Calculated properties

TiTaTe4 (space group C2/m) was studied in r2SCAN+rVV10, where its plasma frequency equals 3.47 eV, its rms Fermi velocity equals 4.90 ×10⁵ m/s, its resistivity times mean free path equals 20.9 ×10⁻¹⁶ Ω m², its lowest plasma frequency equals 1.45 eV, its highest plasma frequency equals 4.22 eV and its resistivity times mean free path along best axis equals 14.6 ×10⁻¹⁶ Ω m².